Q: What does PET-MAD-S 1.6+D3(BJ) (machine-learned potential) give for Ge3Si3N8 (R3)?
A: The unit cell volume (hexagonal axes, 42 atoms) is 431.6 Å³ and the volume per atom is 10.28 Å³.

Q: What does PBEsol give for In2PAs (P3m1)?
A: The unit cell volume is 107.1 Å³, the number of formula units Z is 1 and the volume per atom is 26.77 Å³.

Q: What does r2SCAN give for AcSbS (P4/nmm)?
A: The volume of the unit cell is 173.0 Å³, the number of formula units Z is 2 and the volume per atom is 28.84 Å³.

Q: What does r2SCAN give for FePd3 (Pmmn)?
A: The unit-cell volume is 115.0 Å³, the number of formula units Z is 2 and the volume per atom is 14.38 Å³.

Task: estimate the r2SCAN+rVV10 result for Gd3SnO (Pm-3m).
Answer: unit cell volume (Z = 1) 111.5 Å³

Q: What does PBEsol give for Au4HgTl2 (R-3m)?
A: The cell volume (hexagonal axes, Z = 3) is 451.7 Å³.

Q: What does r2SCAN+rVV10 give for Sr3As4 (Fdd2)?
A: The conventional cell volume (Z = 8) is 1584 Å³.

Q: What does PBE+U give for Li3Cr3TiO8 (C2/m)?
A: The volume of the unit cell is 298.5 Å³ and the number of formula units Z is 2.

Task: estimate the r2SCAN+rVV10 result for BaLaTe4 (C2/m).
Answer: unit cell volume (24 atoms) 863.8 Å³ and volume per atom 35.99 Å³

Q: What does MACE-MPA-0 (machine-learned potential) give for ordered Sn0.75Ge0.25O2 (I-42m)?
A: The cell volume V is 269.1 Å³ and the number of atoms in the cell is 24.

Q: What does sX-LDA give for CaLaZnIn (F-43m)?
A: The unit-cell volume (Z = 4) is 442.7 Å³.

Task: estimate the r2SCAN+rVV10 result for Hg2WBr8 (P-1).
Answer: unit cell volume 329.8 Å³ and number of atoms in the cell 11

Task: estimate the GFN1-xTB (tight binding) result for In5NAs4 (Imm2).
Answer: volume of the conventional unit cell (20 atoms) 497.8 Å³ and volume per atom 24.89 Å³

Task: estimate the PET-MAD-S 1.6+D3(BJ) (machine-learned potential) result for Ca2SF2 (P-3m1).
Answer: conventional cell volume 85.45 Å³ and number of atoms in the cell 5

Task: estimate the PBEsol result for Ta3Ti2W3 (Immm).
Answer: volume of the unit cell 263.7 Å³, number of formula units Z 2 and volume per atom 16.48 Å³

Q: What does r2SCAN+rVV10 give for Cs3Ga13As10 (R-3)?
A: The cell volume V (hexagonal axes, Z = 6) is 3777 Å³.